DFT results

r2SCAN predicts that orthorhombic Y2InGe2 in Cmmm has a wavelength of the dip in reflectivity of 420 nm and a reflectance at the dip of 49 %.